Computed values

When CaTiBr5 (space group C2/c) is calculated with r2SCAN meta-GGA (remark: doubtful), the conduction-band effective mass is 3.01 m_e.